Computed values

GeSi3O8 (space group Immm), at 6 GPa by DFT-PBEsol -> lowest zone-centre optic mode frequency (negative when imaginary) 190.3 cm⁻¹
RhCuAg2 (space group P4/mmm) by PET-OMat-S (machine-learned potential) -> lowest zone-centre optic mode frequency (negative when imaginary) 89.69 cm⁻¹
Rh3Ag (space group P4/mmm) by DFT-r2SCAN -> lowest zone-centre optic mode frequency (negative when imaginary) 99.18 cm⁻¹
BAsO4 (space group I-4), keeping the BPO4 lattice by PET-OMAD-S (machine-learned potential) -> lowest zone-centre optic mode frequency (negative when imaginary) 228.9 cm⁻¹
AlBAs2 (space group P-4m2), at 4 GPa by DFT-PBEsol -> lowest zone-centre optic mode frequency (negative when imaginary) 109.3 cm⁻¹, orientation-averaged phonon thermal conductivity at 300 K 82.06 W/mK, in-plane (⊥ c) lattice thermal conductivity at 300 K 90.76 W/mK, c-axis lattice thermal conductivity at 300 K 64.66 W/mK, mean phonon thermal conductivity κ_ph at 300 K, excluding phonon-isotope scattering 83.14 W/mK
CaZnO2 (space group I4_1/amd) by DFT-PBEsol -> lowest zone-centre optic mode frequency (negative when imaginary) -124.8 cm⁻¹
CdZnSe2 (space group R3m), keeping the MgZnSe2 lattice by DFT-PBEsol -> lowest zone-centre optic mode frequency (negative when imaginary) 36.15 cm⁻¹
CdGeN2 (space group R3m) by DFT (LDA) -> lowest zone-centre optic mode frequency (negative when imaginary) 84.00 cm⁻¹